Crystal, Space group, Functional, Bulk modulus [GPa], experiment
Rb2KAt3, No. 164, PET-MAD-S 1.6 (machine-learned potential), 9, -
CoNi4, I4/m, r2SCAN meta-GGA, 219, -
TeO2, No. 46, r2SCAN meta-GGA, 34, "TeO2 (tetragonal, P41212): bulk modulus 43.22 GPa (298 K, isothermal, Hill average from single-crystal constants, ultrasonic pulse)"
MgZnF4, No. 65, r2SCAN meta-GGA, 111, -
Ca2Co2Rh3B4, No. 69, r2SCAN meta-GGA, 171, -
Zr2RhAu, No. 123, GGA-PBEsol, 154, -
PrPd3S4, No. 223, r2SCAN meta-GGA, 111, -
Co3Ni4, I4/mmm, r2SCAN meta-GGA, 222, -
CaPd4P3, No. 123, r2SCAN meta-GGA, 136, -
ScTiRh4Al2, P4/mmm, r2SCAN meta-GGA, 196, -
La2SnBi, No. 63, r2SCAN+rVV10, 55, -
BaPtAl3, No. 107, r2SCAN meta-GGA, 74, -
HgP2, I4122, GGA-PBEsol, 53, -
KCrVCl6, P-31c, r2SCAN+U+rVV10, 24, -
Zn3(BO3)2, P-1, r2SCAN meta-GGA, 84, -
Ba2Zn(BO3)2, No. 12, r2SCAN meta-GGA, 84, -